DFT results

MgGeP2 [I-42d], Cr on Ge's site by the study of a defect (r2SCAN, along one configuration coordinate) → defect luminescence FWHM at 300 K 0.27 eV, Huang-Rhys factor of the defect 7.1
forsterite (Mg2SiO4), Fe incorporated on the Si sublattice by the study of a defect (r2SCAN, along one configuration coordinate) → defect luminescence FWHM at 300 K 0.78 eV, Huang-Rhys factor of the defect 15.2